Simulation summary

According to DFT-PBE, rhombohedral NaBiTi$_{2}$O$_{6}$ [R3] has a formation enthalpy of -2.41 eV/atom.
According to PET-OMat-S (machine-learned potential), V [Im-3m] (+1.5% uniaxial strain along [001], other dimensions held) has an E$_{strain}$ of 2.131 meV atom⁻¹ and a uniaxial normal stress (compression negative) of 3.352 GPa.
At the Boltzmann equation in PET-MAD (on a structure that the potential relaxed and DFT didn't) level, rhombohedral GaAlSb$_{2}$ [R3m] (temperature: 300, grain: 50) shows a mean free path above which phonons carry half of the heat at 300 K (Boltzmann transport, machine-learned potential) of 1071.4 nm and an orientationally averaged lattice thermal conductivity κ$_{lat}$ with grain-boundary scattering (d = 50 nm, T = 300 K, ML potential, BTE) of 6.3 W m-1 K-1.
At the HSE06@PBE level, hexagonal InB$_{5}$N$_{6}$ [P$\bar{6}$2m] (under 6 GPa pressure) shows a theoretical min. direct gap of 3.022 eV.
According to DFT-PBEsol, tetragonal HfPd$_{2}$ [I4/mmm] has a bulk modulus B of 181 GPa.
At the DFT-r2SCAN level, Ra3Pd2AgHg3 [P-62m] shows an atomic volume of 29.8 Å³ per atom.
At the PBE+D3(BJ) level, a sheet of 4H-SnS2 [P63mc] (5 layers) shows a cleavage energy of 0.34 J/m2.
At the DFT-PBE level, MnCoP [P-62m] shows a density ρ of 7.10 g/cm3, an E$_{hull}$ (compound itself excluded from the hull) of 33 meV atom⁻¹, a cohesive energy E$_{c}$ of 4.74 eV/atom and a DOS(E$_{F}$) of 0.46 per eV per atom.